{"compound": "Ni3Cu2Pt", "space_group": "C2/m, monoclinic", "method": "PBEsol", "unit cell volume [Å³]": 138.8, "number of formula units Z": 2, "volume per atom [Å³]": 11.57}
{"compound": "Sn2GeTe6", "space_group": "R-3, rhombohedral", "method": "r2SCAN+rVV10", "unit cell volume (hexagonal axes) [Å³]": 799.5, "number of formula units Z": 3}
{"compound": "CeIr3", "space_group": "R-3m", "method": "r2SCAN", "unit cell volume (hexagonal axes, 36 atoms) [Å³]": 640.4}
{"compound": "ScGe2GaSeS4", "space_group": "Cm, monoclinic", "method": "r2SCAN", "unit cell volume [Å³]": 378.4, "number of formula units Z": 2}
{"compound": "CaHg15Be16Te32", "space_group": "I-4, tetragonal", "method": "HSEsol", "unit cell volume (Z = 2) [Å³]": 3496, "volume per atom [Å³]": 27.31}
{"compound": "tribarium tungstate (Ba3WO6)", "space_group": "Fm-3m, cubic", "method": "r2SCAN", "unit cell volume (Z = 4) [Å³]": 693.6}
{"compound": "Mg4Te3S", "space_group": "Amm2, orthorhombic", "method": "r2SCAN", "unit cell volume [Å³]": 508.6, "number of formula units Z": 2, "volume per atom [Å³]": 31.79}
{"compound": "Ca2MgSn2", "space_group": "P4/mbm, tetragonal", "method": "r2SCAN", "unit cell volume [Å³]": 286.1, "number of atoms in the cell": 10}
{"compound": "TiCoNi2Al2", "space_group": "Amm2, orthorhombic", "method": "EAM (force field)", "unit cell volume [Å³]": 164.3, "number of formula units Z": 2}
{"compound": "TbPd2Si", "space_group": "Pnma, orthorhombic", "method": "r2SCAN", "unit cell volume (Z = 4) [Å³]": 281.0, "volume per atom [Å³]": 17.56}
{"compound": "Sc2NiAg", "space_group": "P4/mmm, tetragonal", "method": "PET-OMat-S (machine-learned potential)", "unit cell volume [Å³]": 72.28, "number of atoms in the cell": 4}
{"compound": "orthorhombic zinc tin nitride", "space_group": "Pna21, orthorhombic", "method": "r2SCAN+rVV10", "unit cell volume [Å³]": 213.8, "number of atoms in the cell": 16}
{"compound": "Y3Sc2GaN6", "space_group": "P3m1, trigonal", "method": "r2SCAN", "unit cell volume [Å³]": 151.9, "number of atoms in the cell": 12}
{"compound": "Lu6Mn23", "space_group": "Fm-3m, cubic", "method": "r2SCAN", "unit cell volume (Z = 4) [Å³]": 1971}
{"compound": "YZr2Ge4", "space_group": "Immm", "method": "PBEsol", "unit cell volume (Z = 2) [Å³]": 274.4}
{"compound": "EuPdPtAs2", "space_group": "P4/nmm, tetragonal", "method": "PBE", "unit cell volume [Å³]": 199.1, "number of formula units Z": 2}
{"compound": "Ba4Te3", "space_group": "I-43d, cubic", "method": "r2SCAN", "unit cell volume [Å³]": 1133, "number of formula units Z": 4, "volume per atom [Å³]": 40.46}
{"compound": "Sc6SiC2I6", "space_group": "C2/m, monoclinic", "method": "rev-vdW-DF2", "unit cell volume [Å³]": 735.3, "number of formula units Z": 2, "volume per atom [Å³]": 24.51}
{"compound": "LaY4Co4", "space_group": "Immm, orthorhombic", "method": "PBEsol", "unit cell volume [Å³]": 376.9, "number of formula units Z": 2}
{"compound": "ZrNi4Zn", "space_group": "F-43m, cubic", "method": "r2SCAN+rVV10", "unit cell volume (24 atoms) [Å³]": 300.0}
{"compound": "In2Ga3P3Te3", "space_group": "Pmm2, orthorhombic", "method": "LDA", "unit cell volume (Z = 1) [Å³]": 283.2}
{"compound": "Ni3Cu3Ga2", "space_group": "Pmmm, orthorhombic", "method": "r2SCAN", "unit cell volume [Å³]": 92.03, "number of formula units Z": 1}
{"compound": "HgZn4S2Te3", "space_group": "R3m, rhombohedral", "method": "PBEsol", "unit cell volume (hexagonal axes) [Å³]": 764.3, "number of atoms in the cell": 30, "volume per atom [Å³]": 25.48}
{"compound": "RbMgN3O6", "space_group": "R3", "method": "LDA", "unit cell volume (hexagonal axes) [Å³]": 382.6, "number of formula units Z": 3}
{"compound": "Cu2SnBr6", "space_group": "R-3, rhombohedral", "method": "rVV10", "unit cell volume (hexagonal axes, Z = 3) [Å³]": 751.0, "volume per atom [Å³]": 27.82}
{"compound": "KRb3AuICl2", "space_group": "Pm, monoclinic", "method": "MACE-MPA-0+D3(BJ) (machine-learned potential)", "unit cell volume [Å³]": 306.9, "number of atoms in the cell": 8}
{"compound": "Nb5Pd2", "space_group": "I4/mmm, tetragonal", "method": "r2SCAN", "unit cell volume [Å³]": 240.1, "number of atoms in the cell": 14}
{"compound": "Al3PAs2", "space_group": "P3m1, trigonal", "method": "revPBE+D3(BJ)", "unit cell volume [Å³]": 128.0, "number of atoms in the cell": 6}
{"compound": "SrNi2Ge2", "space_group": "I4/mmm, tetragonal", "method": "HSE06", "unit cell volume (10 atoms) [Å³]": 179.8}
{"compound": "AgInVF6", "space_group": "F-43m, cubic", "method": "PBEsol", "unit cell volume [Å³]": 605.8, "number of atoms in the cell": 36}
{"compound": "Sr2PdPt5Al4", "space_group": "Cmmm, orthorhombic", "method": "HSEsol", "unit cell volume [Å³]": 427.8, "number of atoms in the cell": 24, "volume per atom [Å³]": 17.83}
{"compound": "Sb2AsS4Cl", "space_group": "C2/m, monoclinic", "method": "r2SCAN+rVV10", "unit cell volume (Z = 4) [Å³]": 762.9}